Calculated properties

crystal, symmetry, theory, result
Y3SeO7, C2221, r2SCAN, density 5.33 g/cm³
KLiPu2O4, #63, r2SCAN+U, energy above hull 10 meV/atom; density 7.93 g/cm³
Na5YW4O16, I41/a, r2SCAN, distance to the next valence band 0.00 eV
V12AlSb3, #47, r2SCAN, net spin moment (with spin-orbit coupling) 0.94 μB per formula unit